DFT results

LaAgZn (C2/m) was studied in DFT (r2SCAN), where its optical absorption per unit volume of a small spherical particle in water between 400 and 700 nm equals 28 μm²/μm³ and its optical absorption per unit volume of a small spherical particle in water between 700 and 1350 nm equals 4.6 μm²/μm³. Zn2Au5Sr (Immm) was studied in DFT (r2SCAN), where its optical absorption per unit volume of a small spherical particle in water between 400 and 700 nm equals 27 μm²/μm³ and its optical absorption per unit volume of a small spherical particle in water between 700 and 1350 nm equals 3.1 μm²/μm³.